* MnCr2RuO8 (Cmmm): r2SCAN+U bulk modulus 230 GPa
* Ca2Cu3O5 (Cmmm, No. 65): r2SCAN bulk modulus 128 GPa
* BiSO (I4/mmm, No. 139): SevenNet-0 (machine-learned potential) bulk modulus 85 GPa
* Mn2TaSe6 (C2/m, No. 12): r2SCAN+rVV10 bulk modulus 36 GPa
* Ti3Nb3Pt2 (Pmm2, No. 25): PET-OMat-S (machine-learned potential) bulk modulus 176 GPa
* monoclinic Cu2GeS3: PBEsol bulk modulus 86 GPa
* MnAl5 (Pmma, No. 51): r2SCAN bulk modulus 86 GPa
* rock-salt GaN (Fm-3m, No. 225): r2SCAN bulk modulus 244 GPa [measured: bulk modulus = 208 GPa (NaCl type, bulk material, high-pressure phase, high-pressure X-ray diffraction)]